First-principles data

| Formula | Space group | System | Functional | Remark | Result |
|---|---|---|---|---|---|
| tetragonal MnPd₅S | P4/mmm | - | HSE06 | - | phonon mean free path at 50% cumulative lattice thermal conductivity at 300 K (BTE, HSE06) 6.6 nm; relative contribution of four-phonon processes to the scattering of heat-carrying modes at 300 K, from the Boltzmann transport equation with HSE06 9.3 % |
| Si₃₆.₃₆N₁₈.₁₈O₄₅.₄₅ glass (at.%) | - | Hᵢ, mean over sites | r²SCAN | the same calculation in HSE06 failed its lab check in oxides; a learned potential made the glass | trap level Et − Ev (+/0) 2.66 eV; trap level Et − Ev (0/-) 1.85 eV; trap level Et − Ev (+/-) 2.25 eV |
| orthorhombic Zr₃Co₆Si₅ | Pmmn | - | r²SCAN | - | N(EF) 0.31 per eV per atom |
| tetragonal Sc₂TiPd | P4/mmm | on the lattice of Sc2ZrPd | PBEsol | - | c44 49.01 GPa; Poisson's ratio νH in the Hill approximation 0.279; longitudinal wave velocity of the polycrystalline aggregate 4.855 km/s; transverse elastic wave velocity in the polycrystal 2.686 km/s; ΘD (elastic) 328.4 K |
| rhombohedral Mg₂GaN | R3̄m | - | BEEF-vdW | - | ΔHf -0.44 eV atom⁻¹ |
| trigonal BaGeTeO₆ | P312 | at 600 K | r²SCAN | - | intragranular κ_lat along the a axis (grain size 100 nm) 4.1 W/mK; lattice thermal conductivity along the b axis within a single 100 nm grain 4.1 W/mK; lattice contribution to the thermal conductivity along c within one grain of size 100 nm 1.7 W/mK |
| monoclinic ZrTiTe₃ | P2₁/m | - | r²SCAN | - | ΔHf -0.96 eV atom⁻¹ |
| rhombohedral AgAlSe₂(112̄0) | R3̄m | 7.4 Å film | r²SCAN | - | γ_surf 0.18 J m-2 |
| C11H17N5O5 | C2 | - | r2SCAN+SOC | - | SOC-induced valence-band spin splitting 0.00 meV; energy separation of the spin-split conduction bands 0.00 meV |
| orthorhombic GeHSe | Immm | - | HSE06 | - | calculated minimum direct band gap 1.34 eV; calculated SOC-corrected band gap 1.24 eV |
| orthorhombic Th₂O(PO₄)₂ | Cmce | La_{Th} | HSE06 | - | trap level Et − Ev (0/-) 1.47 eV; trap depth Ec − Et (0/-) 5.48 eV |
| Li7TaO6 | R3 | F on O's site, site 9b at 0.05 0.68 0.09 | r2SCAN with HSE06 band edges | - | PL FWHM (300 K, hole capture, initial charge 0) 0.79 eV |